First-principles data

When BMnNiO4 in Pc is calculated with r²SCAN+U, the hole mass (along a) is 1.7 m_e and the hole mass (normal to the ab plane) is 48 m_e. We ran r²SCAN+U on La4FeO8 in Cmmm and found that its hole mass (along b) is 3.0 m_e, its hole mass (along c) is 4.4 m_e and its hole mass (along a) is 8.1 m_e.